Calculated properties

| Crystal | Space group | Method | Result |
|---|---|---|---|
| SrZrSi2O7 | Cmcm | r2SCAN+D3(BJ) | cell volume 568.6 Å³; number of formula units Z 4 |
| Sr2MgAl3 | Cm | HSE | cell volume (12 atoms) 322.2 Å³ |
| verneite (Na2Ca3Al2F14) | - | r²SCAN | volume of the conventional unit cell 1061 Å³; number of atoms in the cell 84; volume per atom 12.63 Å³ |
| Ge3Sn | R3m | PET-OMAD-S (machine-learned potential) | conventional cell volume (hexagonal axes) 308.4 Å³; number of formula units Z 3 |
| TbPdC2 | Amm2 | SevenNet-0 (machine-learned potential) | unit cell volume 111.4 Å³; number of atoms in the cell 8 |
| Ca2Rh | I4/mcm | PET-OMat-S (machine-learned potential) | unit cell volume 313.3 Å³; number of formula units Z 4 |
| purple plague (AuAl2) | Fm-3m | r²SCAN | unit cell volume 216.6 Å³; number of atoms in the cell 12 |
| PbBi3 | R-3m | r2SCAN+D4 | volume of the unit cell (hexagonal axes, 60 atoms) 2089 Å³ |